DFT results

With MACE-MPA-0 (machine-learned potential), we obtain for NaLiCdO2 [No. 156] a cell volume V of 64.74 Å³ and a number of formula units Z of 1. With r2SCANh, we obtain for PbCd3Te4 [Cm] a cell volume V (Z = 2) of 573.1 Å³ and a volume per atom of 35.82 Å³. Calculations on ZrNb2Fe4Co [No. 160] with r2SCAN yield a cell volume V (hexagonal axes, Z = 9) of 1035 Å³ and a volume per atom of 14.37 Å³. Calculations on Sc2MnCuIn4 [Amm2] with PBEsol yield a cell volume V (Z = 2) of 312.6 Å³.